## Mo2Ag3Co3 (Amm2), -3% [010] uniaxial strain
PBEsol+DMFT results
γel: 24.840 mJ/(mol K²)

## Y4GeBi2 (I-42d)
r2SCAN+rVV10 results
energy above the ground-state hull: 49 meV/atom
cohesive energy per atom: 4.77 eV/atom
DOS at the Fermi level: 0.35 per eV per atom
unrenormalized Sommerfeld coefficient γ0: 5.74 mJ/(mol K²)
mass per unit volume: 7.24 g/cm3
E_form (SOC): -0.960 eV/atom